r2SCAN meta-GGA predicts that Ni2 Pt1 Rh1 (I4/mmm) has a formation energy from the elements of -0.06 eV/atom.
r2SCAN meta-GGA gives TiIrP (P-62m) a formation energy from the elements of -1.08 eV/atom.